First-principles data

- CaScZnGa (F$\bar{4}$3m): DFT-PBEsol unit cell volume (16 atoms) 327.3 Å³